Calculated properties

With r²SCAN+SOC, we obtain for electrons in ZnO in P63mc a Seebeck coefficient at 600 K (doping 1e+18 per cm³) of -375 μV/K, a Seebeck coefficient at 600 K (doping 1e+19 per cm³) of -189 μV/K and a Seebeck coefficient at 600 K (doping 1e+20 per cm³) of -60 μV/K.
Calculations on MgRh2Zn8 intermetallic in No. 12 with r²SCAN yield a unscreened plasma energy of free electrons of 5.48 eV, a least unscreened plasma energy over polarisations of 4.54 eV, a lowest plasmon of 13.47 eV, a plasmonic quality −ε1/ε2 at 633 nm of 0.39, a sunlight absorbed by an opaque piece of 34 % and a daylight through a 10 nm film of 27 %.
Calculations on Mo on Ta's site in monoclinic RbTaO3 in C2/m (site 4i at 0.26 0 0.7) with r²SCAN with HSE06 band edges yield an emission width at 300 K (hole capture at charge 0) of 0.73 eV.
Calculations on the calcium samarium gallium oxide CaSm2Ga2O7 in No. 9 with r²SCAN yield a bulk modulus of 160 GPa.
Calculations on UWO6 in P4 with r²SCAN+U yield a magnetic moment of 0.00 μB/atom.
With HSE06, we obtain for the (10-10) surface of 2H-BaMnO3 in P63/mmc (ending in Ba over O, from the bulk band edges) a surface ionization energy of 5.26 eV.
Calculations on Ca2SnMoO6 in P21/c with r²SCAN yield a magnetisation of 0.19 T.
With r²SCAN+rVV10 shifted to the HSE06 gap, we obtain for C2H10As2N2O4 in No. 15 an onset of direct absorption at 1 per μm of 4.83 eV, a computed onset above band gap of 0.06 eV, an onset of direct absorption at 10 per μm of 5.57 eV, a direct absorption at 589 nm of 0.00 per μm and an efficiency of an ideal solar cell 0.5 μm thick by direct absorption of 0.0 %.
Calculations on Sc2NS in No. 194 with r²SCAN yield a shear modulus of 109 GPa, a Young's modulus of 262 GPa, a Poisson ratio of 0.21, a density of 3.93 g/cm³, a hydrostatic bulk modulus of 149 GPa and a universal anisotropy index of 0.02.
With N12, we obtain for the magnesium tin oxide MgSn3O4 in No. 99 a computed band gap of 0.62 eV.
With HSE12s, we obtain for ordered Sr2Zn0.5Mg0.5 in No. 123 a lowest optical phonon at the zone centre (negative if imaginary) of 40.14 cm⁻¹.
Calculations on La5Ag intermetallic in No. 123 (biaxially strained by +1% in the (110) plane) with PET-OMat-S (machine-learned potential) yield a lowest optical phonon at the zone centre (negative if imaginary) of 39.56 cm⁻¹.
With r²SCAN+U, we obtain for the lanthanum cobalt oxide LaCoO3 in No. 167 an electron density of states mass of 2.1 m_e, an effective density of conduction states at 300 K of 7.7e+19 per cm³, a distance to the next conduction band of 0.14 eV, a distance to the conduction bottom of the other spin of 0.18 eV, a hole mass of 2.1 m_e and a hole density of states mass of 2.3 m_e.
Calculations on Pnma NdGaO3(110) on P21 Te2O5(001) with r²SCAN+rVV10 with HSE06 band edges (remark: 4f levels left out) yield a valence offset (film less substrate) of 0.719 eV and a conduction offset (film less substrate) of 3.06 eV.
With r²SCAN+U, we obtain for the gallium vanadium fluoride GaVF6 in No. 148 (remark: without LO-TO splitting) a highest zone-center phonon of 651 cm-1.
With HSEsol, we obtain for Rb4LiSn8TeI2BrCl16 in No. 1 a computed least direct gap of 2.86 eV and a density of 3.64 g/cm³.
With r²SCAN+rVV10, we obtain for the magnesium zirconium selenide MgZrSe3 in No. 11 a mean Bader charge (Mg) of 1.67 e, a mean Bader charge (Zr) of 2.04 e and a mean Bader charge (Se) of -1.24 e.
Calculations on the barium magnesium iridium silicide BaMgIrSi in No. 129 with r²SCAN yield a unscreened plasma energy of free electrons of 3.81 eV, a least unscreened plasma energy over polarisations of 1.46 eV, a lowest plasmon of 8.69 eV, a plasmonic quality −ε1/ε2 at 633 nm of 0.28, a sunlight absorbed by an opaque piece of 46 % and a daylight through a 10 nm film of 47 %.
Calculations on the barium vanadium oxide Ba5V5O14 in No. 5 with r²SCAN+U yield an energy above hull of 1 meV/atom and a density of 5.57 g/cm³.
Calculations on MgHgSe2 in Pmn21 with r²SCAN yield a lattice constant a of 4.303 Å, a lattice constant b of 8.539 Å, a lattice constant c of 6.060 Å, a density of 5.710 g/cm³, a mean distance to the nearest neighbour of 2.598 Å and a mean distance from Se to its 4 nearest neighbours of 2.626 Å.
Calculations on La3SnO in Pm-3m (-0.8% biaxial strain in the (001) plane) with HSE06 (remark: without LO-TO splitting) yield a highest zone-center phonon of 365 cm-1.
Calculations on the bismuth manganese palladium oxide Bi2MnPdO6 in No. 146 with r²SCAN+U yield a nearest neighbours (Pd–O) of 2.03 Å, a nearest neighbours (Mn–O) of 2.04 Å and a nearest neighbours (Bi–O) of 2.31 Å.
With r²SCAN with HSE06 band edges, we obtain for a F antisite on the O site in Na5Pr4Si4O16F in No. 82 (8g site at (0.2, 0.77, 0.05), under growth conditions most favorable to the defect) a formation energy with Fermi level in mid gap of -0.04 eV.
With r²SCAN+rVV10, we obtain for α-silicon nitride-structured silicon nitride (0001) with a titanium(0001) overlayer (remark: this method failed its lab check) a work of separation of 3.88 J/m², a work of adhesion (at most twice the metal's surface energy) of 3.88 J/m² and a contact angle of 52 degrees.
With r²SCAN, we obtain for KBeVSe3 in Cmcm a formation energy of -1.10 eV/atom.
With r²SCAN, we obtain for La2Zn3InAl4 intermetallic in No. 115 (remark: metallic, and in good metals electrons carry most of the heat) an electronic thermal conductivity by Wiedemann Franz at 300 K of 40 W/(m K), a bulk over shear modulus of 1.46, a longitudinal sound speed of 5.07 km/s, a transverse sound speed of 3.03 km/s, a mean sound speed of 3.36 km/s, a Debye temperature of 364 K and a minimum lattice thermal conductivity of 0.82 W/(m K).
With r²SCAN, we obtain for Sc8As3Se4S in No. 166 a mean Bader charge (Sc) of 1.63 e, a mean Bader charge (As) of -1.86 e, a mean Bader charge (Se) of -1.46 e and a mean Bader charge (S) of -1.65 e.
With LDA, we obtain for the niobium cobalt silicide NbCoSi in No. 129 a volume of 13.0 Å³/atom.
Calculations on MnNi3 in C2/m with r²SCAN yield a magnetisation of 1.48 T and a spin polarisation at Fermi level of -60 %. Measurements on MnNi3 (L1_2, Pm-3m) find a saturation magnetisation of 1 T.
With BLYP, we obtain for CrRh intermetallic in No. 51 (under an applied pressure of 4 GPa) a density of states within about 0.2 eV of the Fermi level of 1.135 states/eV per atom and a mean Fermi velocity of 3.246 10⁵ m/s.
Calculations on TaVAl2 intermetallic in No. 123 with r²SCAN (remark: metallic, and in good metals electrons carry most of the heat) yield a bulk over shear modulus of 2.26, a longitudinal sound speed of 5.62 km/s, a transverse sound speed of 2.97 km/s, a mean sound speed of 3.31 km/s, a Debye temperature of 396 K and a minimum lattice thermal conductivity of 1.0 W/(m K).
With r²SCAN, we obtain for MnFeZn2 intermetallic in No. 139 a formation energy of -0.05 eV/atom.